With r²SCAN, we obtain for monoclinic Sr2Al2Si3 [C2/m] a unit cell volume (Z = 4) of 686.6 Å³.

Calculations on monoclinic CdC2N2S2 [C2/c] with HSE yield a unit cell volume of 584.4 Å³ and a number of atoms in the cell of 28.

Calculations on triclinic C25H30Cl2FeN6O8 [P1] with r²SCAN+rVV10 yield a unit cell volume (72 atoms) of 687.6 Å³.

Calculations on cubic MgMnNi4SnGe [F-43m] with r²SCAN yield a unit cell volume (128 atoms) of 1676 Å³.

Calculations on orthorhombic Cs4SnGe8 [Pmn21] with r²SCAN yield a unit cell volume (26 atoms) of 982.3 Å³.

With r²SCAN+rVV10, we obtain for monoclinic CsTl2BS3 [P21/m] a unit cell volume (Z = 2) of 385.1 Å³.

With BLYP, we obtain for alpha-SnS [Pnma] (remark: doubtful: it relaxed to a cell whose proportions differ from the given one's by over 8%) a unit cell volume (Z = 4) of 253.4 Å³.

Calculations on tetragonal Tl3Zn2F7 [I4/mmm] with r²SCAN yield a unit cell volume (24 atoms) of 375.1 Å³ and a volume per atom of 15.63 Å³.

With PET-OMat-S (machine-learned potential), we obtain for BiSe3 [R3m] a unit cell volume (hexagonal axes, 12 atoms) of 316.3 Å³.

With SevenNet-0 (machine-learned potential), we obtain for rhombohedral Sc2AsPO6 [R3m] a unit cell volume (hexagonal axes, 30 atoms) of 442.8 Å³.

With GGA-PBE, we obtain for IrO2 [P42/mnm] a unit cell volume (6 atoms) of 65.23 Å³.

With GGA-PBE, we obtain for rhombohedral LaFeCrO4 [R3m] a unit cell volume (hexagonal axes, 21 atoms) of 292.2 Å³ and a volume per atom of 13.91 Å³.

With PET-OMat-S (machine-learned potential), we obtain for monoclinic Ir7Al3 [C2/m] a unit cell volume (20 atoms) of 284.8 Å³.

Calculations on monoclinic Gd3ONSe2 [C2/m] with r²SCAN yield a unit cell volume of 600.0 Å³, a number of atoms in the cell of 28 and a volume per atom of 21.43 Å³.

Calculations on rhombohedral In5Al3As4Sb4 [R3m] with HSE03 yield a unit cell volume (hexagonal axes) of 1423 Å³ and a number of formula units Z of 3.

Calculations on Li8Tc6O25 [P1] with r²SCAN yield a unit cell volume of 513.2 Å³ and a number of formula units Z of 1.

With HSE12s, we obtain for orthorhombic Zr2TaRu6Sn3 [Cmmm] a unit cell volume (24 atoms) of 391.8 Å³.

Calculations on rhombohedral LaGaO3 [R-3c] with HSE yield a unit cell volume (hexagonal axes, Z = 6) of 352.5 Å³ and a volume per atom of 11.75 Å³.

Calculations on trigonal RaIrPtO6 [P-31m] with GGA-PBEsol yield a unit cell volume (Z = 2) of 279.9 Å³ and a volume per atom of 15.55 Å³.

With MACE-MPA-0 (machine-learned potential), we obtain for Ba3SrSe3Te [Pmmm] a unit cell volume of 299.7 Å³, a number of atoms in the cell of 8 and a volume per atom of 37.46 Å³.

Calculations on GaSi3C3N [Pm] with DFT-LDA yield a unit cell volume (Z = 1) of 82.89 Å³ and a volume per atom of 10.36 Å³.

With GGA-PBEsol, we obtain for rhombohedral CsMg2Cd2P3 [R-3m] a unit cell volume (hexagonal axes) of 593.8 Å³, a number of formula units Z of 3 and a volume per atom of 24.74 Å³.

With r²SCAN+rVV10, we obtain for orthorhombic CdBeS2 [Pna21] a unit cell volume of 302.7 Å³ and a number of atoms in the cell of 16.

With r²SCAN, we obtain for trigonal Hf3SiNb2N6 [P-3m1] a unit cell volume (Z = 1) of 129.0 Å³.